Simulation summary

When C₁₅H₁₁Br₂MnN₃ (C2/c) is calculated with r2SCAN+rVV10, the conduction-band effective mass is 13.00 m_e.
When LaCoB₃O₇ (Cmme) is calculated with r2SCAN+U, the conduction-band effective mass is 4.70 m_e.
When VW₃(PO₄)₆ (P1) is calculated with r2SCAN+U, the conduction-band effective mass is 5.80 m_e.
When Cs₂NdTmSe₄ (P2/m) is calculated with r2SCAN+rVV10, the conduction-band effective mass is 0.48 m_e.
We ran DFT-r2SCAN on InGaAl₆As₈ (Cm) and found that its conduction-band effective mass is 0.18 m_e.
We ran r2SCAN+U on MgFeSiO4 (Pnma) and found that its conduction-band effective mass is 12.00 m_e.
When MgBeC₄ (Cmmm) is calculated with DFT-PBEsol, the conduction-band effective mass is 0.39 m_e.
When CuGaHfSe₃ (Cmcm) is calculated with DFT-r2SCAN, the conduction-band effective mass is 0.53 m_e.
When C2H8ClN5O (P-1) is calculated with r2SCAN+rVV10, the conduction-band effective mass is 9.20 m_e.
When Li₂FeWO₆ (P1) is calculated with r2SCAN+U, the conduction-band effective mass is 1.70 m_e.
We ran DFT-r2SCAN on KCr₅Se₈ (C2/m) and found that its conduction-band effective mass is 1.70 m_e.
We ran DFT-PBEsol on BaGa₂In₂O₇ (R32) and found that its conduction-band effective mass is 0.44 m_e.
When Hf₂FePdP₂ (P4̄m2) is calculated with DFT-PBEsol, the conduction-band effective mass is 0.34 m_e.
When Ga4Al4Te3SeS4 (P3m1) is calculated with HSE06+D3, the conduction-band effective mass is 0.52 m_e.
We ran r2SCAN+rVV10 on K6SnI8 (Fm-3m) and found that its conduction-band effective mass is 0.71 m_e.
We ran r2SCAN+rVV10 on Cs₃CdBr₅ (I4/mcm) and found that its conduction-band effective mass is 0.51 m_e.
We ran DFT (LDA) on ZnSn₃O₄ (Pmm2) and found that its conduction-band effective mass is 0.45 m_e.
When Y2CoAlO6 (P21/c) is calculated with r2SCAN+U, the conduction-band effective mass is 3.70 m_e.
When LiScSe₂ (P3̄m1) is calculated with DFT-PBEsol, the conduction-band effective mass is 0.55 m_e.
When K₂MnAuBr₆ (I4/m) is calculated with r2SCAN+U+rVV10, the conduction-band effective mass is 0.63 m_e.
We ran DFT-HSE06 on NaBaCoH6 (F-43m) and found that its conduction-band effective mass is 1.05 m_e.
When Al₂SiTe (I4̄2d) is calculated with rSCAN (remark: doubtful), the conduction-band effective mass is 0.34 m_e.
We ran HSE06+D3 on sulfur (C2/c) and found that its conduction-band effective mass is 1.01 m_e.
We ran DFT-PBEsol on NaGeAs (P3m1) (remark: doubtful: the gap is so narrow that the bands may be inverted) and found that its conduction-band effective mass is 0.21 m_e.